Simulation summary

r2SCAN+U run on monoclinic CaFeO₂Cl (C2/m) finished: net magnetic moment μ = 0.0 μ_B/atom
DFT-r2SCAN run on monoclinic AgTa₃O₈ (P2₁/c) finished: net magnetic moment μ = 0.0 μ_B/atom
DFT-r2SCAN run on Li2CuGe (F-43m) finished: net magnetic moment μ = 0.0 μ_B/atom
DFT-r2SCAN run on rhombohedral Hf₂ZrTaCo₈ (R3m) finished: net magnetic moment μ = 0.7 μ_B/atom
DFT-r2SCAN run on rhombohedral ScTi₃Ni₄ (R-3m) finished: net magnetic moment μ = 0.1 μ_B/atom
DFT-r2SCAN run on orthorhombic NbGe₅ (Pmma) finished: net magnetic moment μ = 0.0 μ_B/atom
r2SCAN+U run on trigonal CoTa₂O₆ (P321) finished: net magnetic moment μ = 0.1 μ_B/atom
DFT-PBEsol run on monoclinic Mn₂TiS₄ (Cm), (001)-plane biaxial strain: -0.8% finished: net magnetic moment μ = 0.3 μ_B/atom
DFT-r2SCAN run on Cr5MnIr6 (Immm) finished: net magnetic moment μ = 0.0 μ_B/atom
r2SCAN+rVV10 run on rhombohedral BiSnTe₃ (R3m) finished: net magnetic moment μ = 0.0 μ_B/atom
r2SCAN+rVV10 run on monoclinic Hg₃ReF₆ (C2/m) finished: net magnetic moment μ = 0.2 μ_B/atom
DFT-r2SCAN run on hexagonal Sc₄Zr₅ (P6/mmm) finished: net magnetic moment μ = 0.0 μ_B/atom